Calculated properties

According to r2SCAN meta-GGA, Cr₂ZrS₄ [C2/m] (temperature: 600 K) (remark: metallic, and in good metals electrons carry most of the heat; the lattice part leaves out scattering by electrons, so may be too high) has a κL along a of 2.1 W/m-K, a lattice contribution to the b-axis thermal conductivity of 2.5 W/m-K and a κL along c of 1.9 W/m-K.

According to r2SCAN meta-GGA, Zn₃Sn₂O₇ [Cmc2₁] (temperature: 600 K) has a κL along a of 3.2 W/m-K, a lattice contribution to the b-axis thermal conductivity of 3.2 W/m-K and a κL along c of 3.2 W/m-K.

At the r²SCAN+rVV10 level, BiSiTe₃ [P3̄1m] (temperature: 600 K) shows a κL along a of 1.4 W/m-K, a lattice contribution to the b-axis thermal conductivity of 1.4 W/m-K and a κL along c of 0.48 W/m-K.

At the r2SCAN meta-GGA level, CuAlF6 [R-3] (at 600 K) shows a lattice thermal conductivity κL of 7.5 W/m-K, a lattice thermal conductivity without isotope scattering of 7.5 W/m-K, a lattice thermal conductivity at a grain size of 100 nm of 6.1 W/m-K, a lattice thermal diffusivity of 2.1 mm²/s, a CV per unit volume of 3.64 MJ/(m³ K) and a heat-capacity-weighted anharmonic linewidth-to-frequency ratio in percent of 3.0.

At the r²SCAN+rVV10 level, CdZn3Te4 [P-43m] (at 300 K) shows a lattice thermal conductivity κL of 7.7 W/m-K, a lattice thermal conductivity without isotope scattering of 7.9 W/m-K, a lattice thermal conductivity at a grain size of 100 nm of 3.6 W/m-K, a lattice thermal diffusivity of 5.7 mm²/s, a CV per unit volume of 1.35 MJ/(m³ K) and a heat-capacity-weighted anharmonic linewidth-to-frequency ratio in percent of 1.2.

At the r²SCAN+U level, Rb₂Nb₆VCl₁₈ [R3̄] (temperature: 600 K) shows a lattice thermal conductivity κL of 0.66 W/m-K, a lattice thermal conductivity without isotope scattering of 0.67 W/m-K, a lattice thermal conductivity at a grain size of 100 nm of 0.58 W/m-K, a lattice thermal diffusivity of 0.38 mm²/s, a CV per unit volume of 1.74 MJ/(m³ K) and a heat-capacity-weighted anharmonic linewidth-to-frequency ratio in percent of 4.3.

At the r²SCAN+rVV10 level, MgIn2Te4 [I-4] (at 300 K) shows a lattice thermal conductivity κL of 2.8 W/m-K, a lattice thermal conductivity without isotope scattering of 2.8 W/m-K, a lattice thermal conductivity at a grain size of 100 nm of 1.7 W/m-K, a lattice thermal diffusivity of 2.5 mm²/s, a CV per unit volume of 1.13 MJ/(m³ K) and a heat-capacity-weighted anharmonic linewidth-to-frequency ratio in percent of 1.1.

According to r²SCAN+U, MgFe₂SnO₆ [R3] (temperature: 300 K) has a lattice thermal conductivity κL of 10 W/m-K, a lattice thermal conductivity without isotope scattering of 10 W/m-K, a lattice thermal conductivity at a grain size of 100 nm of 5.7 W/m-K, a lattice thermal diffusivity of 3.5 mm²/s, a CV per unit volume of 2.93 MJ/(m³ K) and a heat-capacity-weighted anharmonic linewidth-to-frequency ratio in percent of 1.5.